First-principles data

According to DFT-r2SCAN, a neutral B vacancy in W2Fe5SiB2 (P4/mbm) (B-rich) has a formation energy of the unrelaxed defect of 2.06 eV and a Δμ_tot of 0.0 μB.

According to DFT-r2SCAN, a neutral F vacancy in CuWO3F2 (P21/m) (F-rich) has a formation energy of the unrelaxed defect of 4.26 eV and a Δμ_tot of 0.9 μB.

According to r2SCAN+rVV10, a neutral Cd monovacancy (VCd) in ordered Hg₀.₄Cd₀.₄Zn₀.₂Te (I4̄m2) (Cd-rich) has a formation energy of the unrelaxed defect of 2.80 eV and a Δμ_tot of 0.0 μB.

According to r2SCAN+U, a neutral Ca monovacancy (VCa) in CaCu₃Co₄O₁₂ (Im3̄) (Ca-rich) has a formation energy of the unrelaxed defect of 9.60 eV and a Δμ_tot of 0.5 μB.

At the DFT-r2SCAN level, a neutral P monovacancy (VP) in HfP₂ (Pnma) (4c site (0.11, 0.25, 0.46), under P-rich conditions) shows a formation energy of the unrelaxed defect of 1.26 eV.

At the DFT-r2SCAN level, a neutral N monovacancy (VN) in Be₂PN₃ (Cmc2₁) (under N-rich growth conditions, 4a site at x = 0, y = 0.35, z = 0.86) shows a formation energy of the unrelaxed defect of 5.17 eV and a Δμ_tot of 1 μB.

At the DFT-r2SCAN level, a neutral Si monovacancy (VSi) in Y₂PtSi₃ (P6/mmm) (Si-rich) shows a formation energy of the unrelaxed defect of 2.58 eV and a Δμ_tot of 0.0 μB.

According to DFT-r2SCAN, a neutral Cu monovacancy (VCu) in Hf₂CuSi₄ (Cmcm) (Cu-rich) has a formation energy of the unrelaxed defect of 1.50 eV and a Δμ_tot of 0.0 μB.

At the DFT-r2SCAN level, a neutral Y monovacancy (VY) in YCo₄B (P6/mmm) (under Y-rich growth conditions, 1a site at x = 0, y = 0, z = 0) shows a formation energy of the unrelaxed defect of 4.15 eV and a Δμ_tot of 1.4 μB.

According to DFT-r2SCAN, a neutral O monovacancy (VO) in delafossite CuAlO₂ (R3̄m) (O-rich) has a formation energy of the unrelaxed defect of 6.52 eV and a Δμ_tot of 0.0 μB.

According to DFT-r2SCAN, a neutral Fe monovacancy (VFe) in D03 Fe₃Si (under Fe-rich growth conditions, 4a site at x = 0, y = 0, z = 0) has a formation energy of the unrelaxed defect of 1.51 eV and a Δμ_tot of -0.3 μB.

At the DFT-r2SCAN level, a neutral Al monovacancy (VAl) in Pd₈Al₂₁ (I4₁/a) (at (0.07, 0.16, 0.35), Wyckoff 16f, μ_Al at the Al-rich limit) shows a formation energy of the unrelaxed defect of 0.63 eV and a Δμ_tot of 0.0 μB.

At the DFT-r2SCAN level, a neutral Cu vacancy in black dioptase (CuSiO3) (R-3) (Cu-rich) shows a formation energy of the unrelaxed defect of 4.66 eV and a Δμ_tot of 1.1 μB.

At the r2SCAN+U level, a neutral P vacancy in AlMoO(PO4)2 (P4/ncc) (P-rich) shows a formation energy of the unrelaxed defect of 16.19 eV and a Δμ_tot of 1 μB.

According to DFT-r2SCAN, a neutral Se vacancy in CuNiCr4Se8 (F-43m) (site 16e at 0.87 0.87 0.87, Se-rich) has a formation energy of the unrelaxed defect of 2.66 eV and a Δμ_tot of 1.1 μB.

At the DFT-r2SCAN level, a neutral Nb vacancy in half-Heusler NbCoSb (F-43m) (Nb-rich) shows a formation energy of the unrelaxed defect of -0.88 eV.